Calculated properties

According to r²SCAN, hafnium zinc germanide (Hf2ZnGe4) [Cmcm, #63] has a V_zz(Zn) of 0.08 ×10²¹ V/m², a (V_xx − V_yy)/V_zz at the Zn site of 0.08, an abs(C_Q) for Zn of 0.221 MHz and a position of the highest-frequency peak in the zinc NQR spectrum of 0.066 MHz.

At the r2SCAN+U level, ZnIn2CrF6 [I4/mmm] shows a V_zz(Zn) of -4.55 ×10²¹ V/m², a (V_xx − V_yy)/V_zz at the Zn site of 0.00, an abs(C_Q) for Zn of 13.4 MHz, a position of the highest-frequency peak in the zinc NQR spectrum of 4.03 MHz, a V_zz(In) of 1.41 ×10²¹ V/m² and a (V_xx − V_yy)/V_zz at the In site of 0.00.

At the r²SCAN level, RbGd2CuSeS3 [Cmcm, #63] shows a V_zz(Se) of 8.45 ×10²¹ V/m² and a (V_xx − V_yy)/V_zz at the Se site of 0.59.

At the r²SCAN level, intermetallic La2Ni3AuSn4 [P-4m2, #115] shows a V_zz(La) of 3.29 ×10²¹ V/m², a (V_xx − V_yy)/V_zz at the La site of 0.29, an abs(C_Q) for La of 16.4 MHz and a position of the highest-frequency peak in the lanthanum NQR spectrum of 3.48 MHz.

According to r²SCAN, intermetallic EuPtGa [Pnma, #62] has a V_zz(Eu) of 5.51 ×10²¹ V/m², an abs(C_Q) for Eu of 120 MHz, a position of the highest-frequency peak in the europium NQR spectrum of 35.9 MHz, a V_zz(Ga) of 3.88 ×10²¹ V/m² and a (V_xx − V_yy)/V_zz at the Ga site of 0.68.

At the r²SCAN level, BaNi2SbAs [I4mm] shows a V_zz(Ba) of -3.44 ×10²¹ V/m², a (V_xx − V_yy)/V_zz at the Ba site of 0.00, an abs(C_Q) for Ba of 19.6 MHz, a position of the highest-frequency peak in the barium NQR spectrum of 9.82 MHz, a V_zz(Ni) of 0.88 ×10²¹ V/m² and a (V_xx − V_yy)/V_zz at the Ni site of 0.28.

At the r²SCAN level, intermetallic Zr6Ir5Cu [Immm, #71] shows a V_zz(Cu) of 0.69 ×10²¹ V/m², a (V_xx − V_yy)/V_zz at the Cu site of 0.06, an abs(C_Q) for Cu of 3.66 MHz and a position of the highest-frequency peak in the copper NQR spectrum of 1.83 MHz.

At the r²SCAN level, Rb4SiO4 [C2/c, #15] shows a V_zz(Si) of 0.50 ×10²¹ V/m² and a (V_xx − V_yy)/V_zz at the Si site of 0.03.

At the r²SCAN level, Pb2CmSbO6 [C2/c, #15] shows a V_zz(Pb) of -17.3 ×10²¹ V/m², a (V_xx − V_yy)/V_zz at the Pb site of 0.36, a V_zz(Sb) of 3.88 ×10²¹ V/m², a (V_xx − V_yy)/V_zz at the Sb site of 0.28, an abs(C_Q) for Sb of 50.9 MHz and a position of the highest-frequency peak in the antimony NQR spectrum of 15.0 MHz.

According to r2SCAN+U, Pb2NiWO6 [Fm-3m] has a V_zz(Pb) of 0.00 ×10²¹ V/m², a V_zz(Ni) of 0.006 ×10²¹ V/m², a (V_xx − V_yy)/V_zz at the Ni site of 0.00, an abs(C_Q) for Ni of 0.025 MHz, a position of the highest-frequency peak in the nickel NQR spectrum of 0.013 MHz and a V_zz(W) of -0.105 ×10²¹ V/m².

According to r2SCAN+rVV10, Tl3IF2 [P21/m] has a V_zz(I) of -3.88 ×10²¹ V/m², a (V_xx − V_yy)/V_zz at the I site of 0.78, an abs(C_Q) for I of 64.6 MHz, a position of the highest-frequency peak in the iodine NQR spectrum of 17.7 MHz, a V_zz(F) of 1.82 ×10²¹ V/m² and a (V_xx − V_yy)/V_zz at the F site of 0.35.

At the r²SCAN level, yttrium iron silicide (YFeSi2) [P2_1/m, #11] shows a V_zz(Y) of 2.37 ×10²¹ V/m², a (V_xx − V_yy)/V_zz at the Y site of 0.42, a V_zz(Fe) of 3.31 ×10²¹ V/m² and a (V_xx − V_yy)/V_zz at the Fe site of 0.80.

At the r²SCAN level, intermetallic ZrCu2Zn3 [P6_3/mmc, #194] shows a V_zz(Zr) of -5.25 ×10²¹ V/m², a (V_xx − V_yy)/V_zz at the Zr site of 0.00, an abs(C_Q) for Zr of 22.3 MHz, a position of the highest-frequency peak in the zirconium NQR spectrum of 6.70 MHz, a V_zz(Cu) of -0.18 ×10²¹ V/m² and a (V_xx − V_yy)/V_zz at the Cu site of 0.00.

At the r²SCAN level, intermetallic ZrRhAg2 [I4/mmm, #139] shows a V_zz(Zr) of 1.06 ×10²¹ V/m², a (V_xx − V_yy)/V_zz at the Zr site of 0.00, an abs(C_Q) for Zr of 4.50 MHz, a position of the highest-frequency peak in the zirconium NQR spectrum of 1.35 MHz, a V_zz(Rh) of -13.4 ×10²¹ V/m² and a (V_xx − V_yy)/V_zz at the Rh site of 0.00.

According to r²SCAN, intermetallic Zr3IrPd2 [Cmmm, #65] has a V_zz(Pd) of 1.65 ×10²¹ V/m², a (V_xx − V_yy)/V_zz at the Pd site of 0.66, an abs(C_Q) for Pd of 26.3 MHz and a position of the highest-frequency peak in the palladium NQR spectrum of 7.36 MHz.

According to r²SCAN, intermetallic CoRhIr [Imm2, #44] has a V_zz(Co) of -1.54 ×10²¹ V/m², a (V_xx − V_yy)/V_zz at the Co site of 0.67, an abs(C_Q) for Co of 15.6 MHz, a position of the highest-frequency peak in the cobalt NQR spectrum of 3.18 MHz and a V_zz(Rh) of -0.75 ×10²¹ V/m².